First-principles data

[r2SCAN+rVV10] NaTl-type LiGa(110)/cubic ScPtSb(110) interface (remark: this method failed a lab check: work of separation): work of separation = 2.25 J/m2
[r2SCAN+rVV10] SnSe(100) [Pnma]/chalcopyrite CuAlTe2(110) interface: work of separation = 0.28 J/m2, shortest nearest-neighbour distance across the interface = 2.46 Å, interface dipole = -0.74 eV